1. MgSnAsP (space group I2$_{1}$2$_{1}$2$_{1}$), vacant magnesium site (Vac$_{Mg}$): r2SCAN+rVV10 with HSE06 band edges ZPL position for hole capture by a center of charge -1 1.06 eV, reorganisation energy λ for hole capture by a centre of charge -1 0.45 eV, PL peak position for radiative hole capture by the -1 charge state 0.61 eV, PL FWHM (300 K, hole capture, initial charge -1) 0.36 eV
2. 2H ε-GaSe, hydrogen at an interstitial site (H$_{i}$): r2SCAN+rVV10 with HSE06 band edges ZPL position for hole capture by a center of charge 0 1.07 eV, reorganisation energy λ for hole capture by a centre of charge 0 1.49 eV
3. CaMgGe$_{2}$O$_{6}$ (space group C2/c), vacant germanium site (Vac$_{Ge}$): r2SCAN with HSE06 band edges ZPL position for hole capture by a center of charge -1 2.72 eV, reorganisation energy λ for hole capture by a centre of charge -1 1.40 eV, mean phonon energy of the q → q + 1 hole-capture transition with q = -1 56 meV, S (Huang–Rhys, lower bound) for h⁺ capture at q = -1 25.2, classical activation energy for non-radiative capture of a hole by the defect with charge -1 0.31 eV, PL peak position for radiative hole capture by the -1 charge state 1.32 eV
4. LiTlHPO$_{3}$ (space group C2), vacant lithium site (Vac$_{Li}$): r2SCAN+rVV10 with HSE06 band edges (remark: further charges may be stable) zero-phonon transition energy for electron capture by the q = 0 defect 3.71 eV, Franck–Condon shift for electron capture at charge 0 1.37 eV, ⟨ħω⟩ (e⁻ capture, initial q = 0) 53 meV, configuration-coordinate crossing-point barrier for electron capture by the 0 charge state 0.99 eV, emission peak energy for radiative electron capture in charge state 0 2.33 eV, emission FWHM at 300 K for electron capture in charge state 0 0.72 eV
5. C$_{17}$H$_{17}$ClN$_{2}$O$_{3}$ (space group P$\bar{1}$), vacant oxygen site (Vac$_{O}$), Wyckoff site 2i, x = 0.36, y = 0.1, z = 0.65: r2SCAN+rVV10 with HSE06 band edges (remark: Its formation energy is below zero at every Fermi level, so either the crystal takes up this defect in bulk, or a competing phase that would limit it isn't listed) ZPL position for hole capture by a center of charge -1 2.90 eV, reorganisation energy λ for hole capture by a centre of charge -1 0.55 eV, mean phonon energy of the q → q + 1 hole-capture transition with q = -1 127 meV, classical activation energy for non-radiative capture of a hole by the defect with charge -1 2.51 eV, PL peak position for radiative hole capture by the -1 charge state 2.35 eV, PL FWHM (300 K, hole capture, initial charge -1) 0.63 eV
6. In(SeO$_{3}$)(OH) (space group P$\bar{1}$), interstitial hydrogen (H$_{i}$): r2SCAN with HSE06 band edges ZPL position for hole capture by a center of charge 0 3.10 eV, reorganisation energy λ for hole capture by a centre of charge 0 1.85 eV, mean phonon energy of the q → q + 1 hole-capture transition with q = 0 49 meV, S (Huang–Rhys, lower bound) for h⁺ capture at q = 0 37.5, classical activation energy for non-radiative capture of a hole by the defect with charge 0 0.21 eV, PL peak position for radiative hole capture by the 0 charge state 1.24 eV
7. tetragonal BaTiO3 (space group P4mm), Nb on Ti's site: DD-RSH-CAM (remark: further charges may be stable; By its imaginary polar vibration the perfect crystal would distort at 0 K, and these numbers are for the undistorted form) ZPL position for hole capture by a center of charge 0 3.87 eV, reorganisation energy λ for hole capture by a centre of charge 0 1.03 eV, mean phonon energy of the q → q + 1 hole-capture transition with q = 0 87 meV, S (Huang–Rhys, lower bound) for h⁺ capture at q = 0 11.8, classical activation energy for non-radiative capture of a hole by the defect with charge 0 1.96 eV, PL peak position for radiative hole capture by the 0 charge state 2.84 eV
8. AlVO$_{4}$ (space group C2/m), magnesium on the aluminum site (Mg$_{Al}$): r2SCAN with HSE06 band edges zero-phonon transition energy for electron capture by the q = 0 defect 3.12 eV, Franck–Condon shift for electron capture at charge 0 0.85 eV, ⟨ħω⟩ (e⁻ capture, initial q = 0) 71 meV, Huang–Rhys factor (lower bound) for electron capture in the 0 charge state 11.9, configuration-coordinate crossing-point barrier for electron capture by the 0 charge state 1.51 eV, emission peak energy for radiative electron capture in charge state 0 2.27 eV